Calculated properties

Formula, Symmetry, Functional, Largest lasting moment of a d shell in the paramagnet [μB], Largest instantaneous moment of a d shell [μB], Mass enhancement of the quasiparticles
CoGa2MgSr, P4/mmm, PBEsol+DMFT, 0.191, 1.328, 1.182